Simulation summary

* BaNiGe (Pnma): GAM cell volume V 337.8 Å³, number of formula units Z 4, volume per atom 28.15 Å³
* rubidium thorium selenide (Rb2ThSe3) (C2/m): r2SCAN+rVV10 cell volume V (24 atoms) 823.7 Å³